Computed values

SnZnHg2S4 [P-42m] by r2SCAN -> unit cell volume 207.1 Å³, number of formula units Z 1
YNiSi [Pnma] by r2SCAN -> unit cell volume (Z = 4) 203.5 Å³
CsCuZrSe3 [Cmcm] by r2SCAN -> unit cell volume (Z = 4) 649.4 Å³
RbReO4 [I41/a] by r²SCAN+rVV10 -> unit cell volume (24 atoms) 433.4 Å³, volume per atom 18.06 Å³
Bi2Te2Se [P2/m] by RPBE+D3 -> unit cell volume (10 atoms) 335.6 Å³, volume per atom 33.56 Å³
ordered AgIn0.5Ga0.5S2 [P-3m1] by PBEsol -> unit cell volume (8 atoms) 173.9 Å³, volume per atom 21.74 Å³
Bi2Si3Se9 [P63/m] by rev-vdW-DF2 -> unit cell volume (28 atoms) 857.8 Å³
chalcopyrite MgGeAs2 by HSE06 -> unit cell volume (Z = 4) 393.8 Å³